Calculated properties

| Formula | Symmetry | Theory | Result |
|---|---|---|---|
| Hf4ZrCu | P4/mmm | r²SCAN | cell volume (6 atoms) 123.3 Å³ |
| HfAuZn4 | P6/mmm | r²SCAN | cell volume (6 atoms) 94.56 Å³ |
| ScInGaN3 | P3m1 | GGA-PBEsol | cell volume (Z = 1) 66.39 Å³ |
| K2MgSnTe4 | I-42m | SevenNet-l3i5 (machine-learned potential) | cell volume 569.0 Å³; number of formula units Z 2 |
| magnesium bismuthate (Bi2MgO6) | P-31m | r²SCAN | cell volume 115.8 Å³; number of formula units Z 1 |
| Nb2VAlN2 | Imm2 | PET-OMat-S (machine-learned potential) | cell volume (12 atoms) 152.3 Å³; volume per atom 12.69 Å³ |
| cubic cobalt hexafluorozirconate | Fm-3m | GGA-PBE | cell volume (Z = 4) 537.6 Å³ |
| Hf2Pt3Cu | P4mm | r²SCAN | cell volume 99.96 Å³; number of formula units Z 1; volume per atom 16.66 Å³ |
| DyIr2Si2 | I4/mmm | r²SCAN | cell volume (Z = 2) 163.2 Å³ |
| SnGeSi2O8 | Cmm2 | GGA-PBEsol | cell volume 222.4 Å³; number of atoms in the cell 24 |
| Li2BeCl4 | I-4 | r2SCANh | cell volume (Z = 2) 289.4 Å³ |
| NaVO2(OH)2 | Fdd2 | r²SCAN | cell volume 702.7 Å³; number of atoms in the cell 64 |